DFT-PBEsol gives tetragonal LuSbO₄ (space group I4₁/a) a cell volume V (24 atoms) of 287.2 Å³ and a volume per atom of 11.97 Å³.